## La₅CoSn₂ (space group Pbam, orthorhombic)
DFT-r2SCAN results
nearest neighbours (La–Co): 2.55 Å
nearest neighbours (La–Sn): 3.31 Å

## ZrV₂Pd₄As₄ (space group Pm, monoclinic)
DFT-r2SCAN results
nearest neighbours (Pd–As): 2.42 Å
nearest neighbours (V–As): 2.51 Å
nearest neighbours (Zr–As): 2.72 Å

## CdAl4Sb4S (space group R3m)
r²SCAN+rVV10 results
nearest neighbours (Al–S): 2.27 Å
nearest neighbours (Al–Sb): 2.65 Å
nearest neighbours (Cd–S): 2.65 Å

## FePd4Cu3 (space group C2/m)
DFT-r2SCAN results
nearest neighbours (Fe–Pd): 2.59 Å
nearest neighbours (Pd–Cu): 2.59 Å

## C₁₄H₁₀ClN₃S (space group P-1, triclinic)
r²SCAN+rVV10 results
nearest neighbours (H–N): 1.04 Å
nearest neighbours (C–H): 1.08 Å
nearest neighbours (C–N): 1.31 Å
nearest neighbours (C–C): 1.39 Å
nearest neighbours (C–S): 1.68 Å
nearest neighbours (C–Cl): 1.73 Å

## Ca₂CeNbN₄ (space group P2/m, monoclinic)
DFT-r2SCAN results
nearest neighbours (Nb–N): 2.14 Å
nearest neighbours (Ce–N): 2.36 Å
nearest neighbours (Ca–N): 2.44 Å

## Nb₆RuAl (space group Pm-3, cubic)
DFT-r2SCAN results
nearest neighbours (Nb–Nb): 2.53 Å
nearest neighbours (Nb–Ru): 2.87 Å
nearest neighbours (Nb–Al): 2.89 Å

## CaPtGe (space group Imm2, orthorhombic)
DFT-r2SCAN results
nearest neighbours (Pt–Ge): 2.53 Å
nearest neighbours (Ca–Ge): 3.02 Å
nearest neighbours (Ca–Pt): 3.04 Å

## Nd2O2S (space group P-3m1)
DFT-r2SCAN results
nearest neighbours (Nd–O): 2.37 Å
nearest neighbours (Nd–S): 2.99 Å

## Li₃Sc₃HfSe₈ (space group R-3m, rhombohedral)
DFT-r2SCAN results
nearest neighbours (Hf–Se): 2.68 Å
nearest neighbours (Sc–Se): 2.71 Å
nearest neighbours (Li–Se): 2.78 Å

## LaAcO₂Te (space group I4mm, tetragonal)
DFT-r2SCAN results
nearest neighbours (La–O): 2.40 Å
nearest neighbours (Ac–O): 2.47 Å
nearest neighbours (La–Te): 3.64 Å

## Sr₄Cu₂WMoO₁₂ (space group P4/m, tetragonal)
r²SCAN+U results
nearest neighbours (Mo–O): 1.91 Å
nearest neighbours (W–O): 1.92 Å
nearest neighbours (Cu–O): 1.97 Å
nearest neighbours (Sr–O): 2.63 Å

## ScTiAl₆ (space group P-6m2, hexagonal)
DFT-r2SCAN results
nearest neighbours (Al–Al): 2.71 Å
nearest neighbours (Sc–Al): 2.84 Å
nearest neighbours (Ti–Al): 2.84 Å

## Fe₂IrGa (space group F-43m, cubic)
DFT-r2SCAN results
nearest neighbours (Fe–Fe): 2.56 Å
nearest neighbours (Fe–Ga): 2.56 Å
nearest neighbours (Fe–Ir): 2.56 Å

## FrCoTaO₂F₄ (space group C2, monoclinic)
r²SCAN+U results
nearest neighbours (Ta–O): 1.80 Å
nearest neighbours (Ta–F): 1.98 Å
nearest neighbours (Co–O): 2.00 Å
nearest neighbours (Co–F): 2.01 Å
nearest neighbours (Fr–F): 3.13 Å

## ScMgZn4 (space group F-43m)
DFT-r2SCAN results
nearest neighbours (Zn–Zn): 2.57 Å
nearest neighbours (Mg–Zn): 3.03 Å
nearest neighbours (Sc–Zn): 3.03 Å

## ZrAu₂Zn (space group Pmmn, orthorhombic)
DFT-r2SCAN results
nearest neighbours (Au–Zn): 2.82 Å
nearest neighbours (Zr–Au): 2.84 Å

## Ca2PtSi (space group Amm2)
DFT-r2SCAN results
nearest neighbours (Pt–Si): 2.36 Å
nearest neighbours (Ca–Si): 2.98 Å
nearest neighbours (Ca–Pt): 3.01 Å

## YPd₂Sb₂ (space group P4/nmm, tetragonal)
DFT-r2SCAN results
nearest neighbours (Pd–Sb): 2.56 Å
nearest neighbours (Y–Sb): 3.27 Å

## AmSe₂At₂ (space group P-1, triclinic)
r²SCAN+rVV10 results
nearest neighbours (Se–Se): 2.30 Å
nearest neighbours (Am–Se): 2.97 Å
nearest neighbours (Am–At): 3.23 Å

## Co₂Fe₃P₆TeO₂₄ (space group P1, triclinic)
r²SCAN+U results
nearest neighbours (P–O): 1.50 Å
nearest neighbours (Fe–O): 1.93 Å
nearest neighbours (Te–O): 2.04 Å
nearest neighbours (Co–O): 2.08 Å

## ZnF₂ (space group Pa-3, cubic)
DFT-r2SCAN results
nearest neighbours (Zn–F): 2.05 Å

## RbKCrS₃ (space group C2/c, monoclinic)
r²SCAN+rVV10 results
nearest neighbours (Cr–S): 2.20 Å
nearest neighbours (K–S): 2.98 Å
nearest neighbours (Rb–S): 3.33 Å

## EuSn₃I₈ (space group R-3m, rhombohedral)
r²SCAN+rVV10 results
nearest neighbours (Sn–I): 3.19 Å
nearest neighbours (Eu–I): 3.22 Å

## In₂CrF₄ (space group P2/m, monoclinic)
r²SCAN+U+rVV10 results
nearest neighbours (Cr–F): 2.03 Å
nearest neighbours (In–F): 2.27 Å

## TlSeO₄ (space group R-3, rhombohedral)
DFT-r2SCAN results
nearest neighbours (Se–O): 1.62 Å
nearest neighbours (Tl–O): 2.25 Å

## Li₂CuO₂ (space group C2/m, monoclinic)
DFT-r2SCAN results
nearest neighbours (Cu–O): 1.96 Å
nearest neighbours (Li–O): 1.96 Å

## Sc3Pt2Sn3 (space group P-62m)
DFT-r2SCAN results
nearest neighbours (Sc–Pt): 2.83 Å
nearest neighbours (Pt–Sn): 2.86 Å

## Ra₂CuMn(P₂O₇)₂ (space group P1, triclinic)
r²SCAN+U results
nearest neighbours (P–O): 1.49 Å
nearest neighbours (Cu–O): 1.95 Å
nearest neighbours (Mn–O): 2.06 Å
nearest neighbours (Ra–O): 2.80 Å

## La₆NiAs₂ (space group P-62m, hexagonal)
r²SCAN+rVV10 results
nearest neighbours (La–Ni): 2.87 Å
nearest neighbours (La–As): 3.22 Å

## RhPtB (space group Fdd2, orthorhombic)
DFT-r2SCAN results
nearest neighbours (Rh–B): 2.11 Å
nearest neighbours (Pt–B): 2.23 Å

## Ba₃Au₂Sn₂ (space group C2/m, monoclinic)
DFT-r2SCAN results
nearest neighbours (Au–Sn): 2.87 Å
nearest neighbours (Ba–Au): 3.33 Å